Computed values

We ran DFT-HSE06 on substitutional C on the P site (C_P) in MgCuP (space group Pnma) and found that its charge-state transition level (0/-) referenced to the VBM is 0.01 eV and its charge-state transition level (0/-) under the CBM is 0.48 eV.
We ran DFT-HSE06 on substitutional Sb on the Ge site (Sb_Ge) in Hf3GeO8 (space group I-42m) and found that its charge-state transition level (+/-) referenced to the VBM is 4.05 eV and its charge-state transition level (+/-) under the CBM is 2.33 eV.
We ran r2SCAN with HSE06 band edges on Cl on O's site in BaMgO2 (space group Cmcm) (site 4c at 0 0.69 0.25) (remark: further charges may be stable) and found that its charge-state transition level (+/0) referenced to the VBM is 4.66 eV and its charge-state transition level (+/0) under the CBM is 0.03 eV.
We ran PBE0 on a pair made of substitutional N on the O site and substitutional Ta on the Zr site (N_O–Ta_Zr) in monoclinic zirconium dioxide (space group P21/c) (remark: N_O–Ta_Zr(+8) may not be converged; N_O–Ta_Zr(+6) may not be converged) and found that its charge-state transition level (8+/6+) referenced to the VBM is 0.65 eV.
When an Ag monovacancy (v_Ag) in Ag2VO2(AsO4) (space group P-1) (2i position, fractional coordinates 0.11, 0.39, 0.21) is calculated with DFT-HSE06 (remark: further charges may be stable), the charge-state transition level (0/-) referenced to the VBM is 0.57 eV and the charge-state transition level (0/-) under the CBM is 2.33 eV.
We ran DD-RSH-CAM on O vacancy in quartz-type BAsO4 (space group P3121) (site 6c at 0.13 0.72 0.29) and found that its charge-state transition level (2+/0) referenced to the VBM is 3.96 eV and its charge-state transition level (2+/0) under the CBM is 5.02 eV.
When a pair made of substitutional Al on the Hf site and substitutional La on the Zr site (Al_Hf–La_Zr) in ordered Hf0.5Zr0.5O2 (space group Pc) (ordered mixed crystal) is calculated with DFT-r2SCAN (remark: Al_Hf–La_Zr(0) can rearrange into a lower defect; the host may rearrange around Al_Hf–La_Zr(0); Al_Hf–La_Zr can rearrange into a lower defect), the charge-state transition level (0/2-) referenced to the VBM is 0.73 eV.
When F on O's site in Sb2O3 (space group Pccn) (site 4c at 0.25 0.25 0.52) is calculated with DD-RSH-CAM, the charge-state transition level (+/-) referenced to the VBM is 3.06 eV and the charge-state transition level (+/-) under the CBM is 0.79 eV.
When a H interstitial defect (H_i) in Ge3F8 (space group P21/c) is calculated with DFT-HSE06, the charge-state transition level (+/-) referenced to the VBM is 3.35 eV and the charge-state transition level (+/-) under the CBM is 2.52 eV.
When substitutional Eu on the Ca site (Eu_Ca) in clinopyroxene CaZnGe2O6 is calculated with DFT-HSE06, the charge-state transition level (+/0) referenced to the VBM is 3.22 eV and the charge-state transition level (+/0) under the CBM is 1.28 eV.
We ran DFT-r2SCAN on substitutional Pd on the Al site (Pd_Al) in a-Al2O3 (site-averaged) (remark: the same calculation in HSE06 failed its lab check; a learned potential made the glass) and found that its charge-state transition level (+/0) referenced to the VBM is 0.52 eV, its charge-state transition level (0/-) referenced to the VBM is 1.55 eV, its charge-state transition level (-/2-) referenced to the VBM is 2.80 eV, its charge-state transition level (2-/3-) referenced to the VBM is 3.60 eV and its charge-state transition level (-/3-) referenced to the VBM is 3.20 eV.
When As on Se's site in marcasite-type FeSe2 (space group Pnnm) is calculated with r2SCAN with HSE06 band edges (remark: further charges may be stable), the charge-state transition level (0/-) referenced to the VBM is 0.64 eV and the charge-state transition level (0/-) under the CBM is 0.95 eV.
When a F self-interstitial (F_i) in SrSb2F12 (space group P-1) is calculated with DFT-HSE06, the charge-state transition level (+/0) referenced to the VBM is 2.06 eV, the charge-state transition level (+/0) under the CBM is 5.18 eV, the charge-state transition level (0/-) referenced to the VBM is 2.67 eV and the charge-state transition level (0/-) under the CBM is 4.57 eV.
We ran DFT-HSE06 on substitutional Mg on the Lu site (Mg_Lu) in C-type lutetium pyrosilicate (remark: further charges may be stable) and found that its charge-state transition level (2+/+) referenced to the VBM is 0.32 eV, its charge-state transition level (2+/+) under the CBM is 6.21 eV, its charge-state transition level (+/0) referenced to the VBM is 0.43 eV, its charge-state transition level (+/0) under the CBM is 6.11 eV, its charge-state transition level (0/-) referenced to the VBM is 0.93 eV and its charge-state transition level (0/-) under the CBM is 5.61 eV.
We ran DFT-HSE06 on a H interstitial defect (H_i) in zinc-blende gallium nitride (space group F-43m) and found that its charge-state transition level (+/-) referenced to the VBM is 2.79 eV and its charge-state transition level (+/-) under the CBM is 0.21 eV.
When substitutional Li on the Sr site (Li_Sr) in Sr2GaGeN (space group P21/m) (Wyckoff 2e, x = 0.2, y = 0.25, z = 0.97) is calculated with DFT-HSE06, the charge-state transition level (0/-) referenced to the VBM is 0.00 eV and the charge-state transition level (0/-) under the CBM is 0.50 eV.